[HSE06 hybrid DFT] glassy tantalum-oxygen (28.6 at.% Ta and 71.4 at.% O), Sb_Ta center, ⟨…⟩ over sites (remark: this method missed its lab check; a learned potential made the glass): vertical charge transition level above the VBM, charge +1 to 0 = 2.40 eV, vertical CTL (+1 → 0) depth from the CBM = 2.50 eV, vertical charge transition level above the VBM, charge -1 to 0 = 1.72 eV, vertical CTL (-1 → 0) depth from the CBM = 3.16 eV, vertical charge transition level above the VBM, charge -1 to -2 = 4.04 eV, vertical CTL (-1 → -2) depth from the CBM = 0.85 eV